First-principles data

crystal; symmetry; functional; cell volume V (Z = 2) [Å³]; volume per atom [Å³]
Fe5Co4; I4/mmm; MACE-MPA-0 (machine-learned potential); 210.1; 11.67